Simulation summary

| crystal | space group | system | method | remark | result |
|---|---|---|---|---|---|
| Si$_{3}$F$_{10}$ | P2$_{1}$ | - | hybrid DFT (HSE06) | - | atomic volume 20.2 Å³ per atom |
| TlGaSe$_{2}$ | I4/mcm | - | r2SCAN+rVV10 | without LO-TO splitting | top zone-centre optical mode 276 1/cm |
| Co$_{2}$PdRhSe$_{6}$ | R3 | - | DFT (r2SCAN) | - | formation enthalpy -0.33 eV/atom |
| Mg$_{4}$Pt$_{2}$Cd | R$\bar{3}$m | - | DFT (r2SCAN) | - | calculated VBM–CBM gap 0.00 eV |
| alpha-WO$_{3}$ | P4/nmm | sheared by +4.5% between the [001] and [110] axes | optB88-vdW | - | wavenumber of the lowest-lying optical phonon at the Brillouin zone centre (negative if imaginary) -209.7 1/cm |
| Ti$_{2}$ON$_{2}$ | P1 | - | r2SCAN shifted to the HSE06 gap | - | index of refraction at 589 nm for light polarized 17° from the c-axis 3.28; 589 nm refractive index along an indicatrix axis inclined at 11° to a 3.30; index of refraction at 589 nm along a principal axis tilted 50° from b 3.31 |
| Al$_{4}$As$_{2}$O$_{9}$ | Pbam | electrons | HSE06 with spin–orbit coupling | - | peak τ-scaled power factor σS²/τ at 300 K 4.1 ×10¹⁰ W/(m K² s); peak τ-scaled power factor σS²/τ at 600 K 11 ×10¹⁰ W/(m K² s); peak τ-scaled power factor σS²/τ at 900 K 20 ×10¹⁰ W/(m K² s) |
| Sr$_{8}$PtSi$_{2}$O$_{14}$ | C2 | - | DFT (r2SCAN) | without LO-TO splitting | top zone-centre optical mode 951 1/cm |
| CaAu$_{5}$In | I$\bar{4}$m2 | - | DFT (r2SCAN) | - | average Bader volume per Ca atom 13.7 Å³; average Bader volume per Au atom 22.1 Å³; average Bader volume per In atom 16.0 Å³ |
| La$_{2}$GeS | I4$_{1}$/amd | - | r2SCAN+rVV10 | - | V$_{zz}$ at the La nucleus 7.45 ×10²¹ V/m²; electric field gradient asymmetry η at the lanthanum nucleus 0.82; La quadrupolar coupling constant C$_{Q}$ (absolute value) 37.1 MHz; highest NQR transition frequency for La 7.38 MHz; V$_{zz}$ at the Ge nucleus -2.44 ×10²¹ V/m²; electric field gradient asymmetry η at the germanium nucleus 0.00 |
| C$_{16}$H$_{12}$I$_{2}$N$_{4}$ | P2$_{1}$/c | - | r2SCAN+rVV10 | - | atomic volume 11.6 Å³ per atom |
| CaVO$_{2}$H | P4/mmm | - | BLYP | not the ground state; doubtful; without LO-TO splitting | top zone-centre optical mode 1540 1/cm |
| Hf2SiGeO8 | I-4m2 | - | DFT (r2SCAN) | - | transverse wave speed c$_{T}$ in a polycrystalline solid 3.822 km s⁻¹; Θ$_{D}$ (elastic) 569.8 K |
| Zr$_{3}$RuRh$_{2}$ (10$\bar{1}$0) surface | P$\bar{3}$m1 | 4.0 Å thin film | rMS-RPBEl | - | E$_{vac}$ − E$_{F}$ 3.31 eV |
| HfZrGe | P4/nmm | - | BEEF-vdW | - | formation enthalpy -0.54 eV/atom |
| Sc3AlO6 | R-3 | - | DFT (r2SCAN) | - | mean vibrational wavenumber of the Sc sublattice 302 1/cm; mean vibrational wavenumber of the Al sublattice 408 1/cm; mean vibrational wavenumber of the O sublattice 459 1/cm |
| MgAuF$_{6}$ | R$\bar{3}$ | - | hybrid DFT (HSE06) | - | calculated VBM–CBM gap 2.47 eV |
| Pd3Ag5 | R-3m | - | r2SCAN+rVV10 | - | bulk modulus B$_{0}$ 143 GPa |
| VCr | Imma | - | DFT (r2SCAN) | - | ω$_{p}$ 5.44 eV; r.m.s. Fermi speed 3.95 ×10⁵ m/s; interconnect figure of merit ρλ 7.36 ×10⁻¹⁶ Ω m²; minimum plasma frequency 4.55 eV; max. plasma freq. 6.34 eV; product of resistivity and electron mean free path along the most favourable axis 5.29 ×10⁻¹⁶ Ω m² |
| Ru0.75Re0.25 | P63/mmc | random alloy | DFT (r2SCAN) | - | mixing enthalpy -50.4 meV/atom; mixing enthalpy interaction parameter -0.269 eV per shared site; ρ$_{calc}$ 14.74 g/cm³; excess volume relative to Vegard's law -0.1 % |
| Cs$_{3}$Hg$_{2}$F$_{9}$ | P$\bar{3}$m1 | - | DFT (r2SCAN) | - | ΔE$_{hull}$ 34 meV/atom; cohesive energy per atom 2.83 eV/atom; ρ$_{calc}$ 5.67 g/cm³; SOC-corrected formation energy -2.061 eV/atom |
| NiAlSn | F-43m | - | DFT (r2SCAN) | - | formation enthalpy -0.35 eV/atom |
| Cu$_{2}$ZnSiSe$_{2}$S$_{2}$ | Fmm2 | - | DFT (r2SCAN) | - | V$_{zz}$ at the S nucleus 9.93 ×10²¹ V/m²; electric field gradient asymmetry η at the sulfur nucleus 0.22; S quadrupolar coupling constant C$_{Q}$ (absolute value) 16.7 MHz; highest NQR transition frequency for S 8.40 MHz |
| InAl$_{2}$N$_{3}$ | P3m1 | uniaxial strain ε = -1% along [0001] | DFT (r2SCAN) | - | wavenumber of the lowest-lying optical phonon at the Brillouin zone centre (negative if imaginary) 111.7 1/cm; isotropic average of the lattice thermal conductivity tensor at 300 K 82.77 W/(m K); in-plane (⊥ c) lattice thermal conductivity at 300 K 102.3 W/(m K); c-axis component of the lattice thermal conductivity tensor at 300 K 43.75 W/(m K); isotropic average of the lattice thermal conductivity tensor at 300 K in the absence of isotopic disorder 83.29 W/(m K) |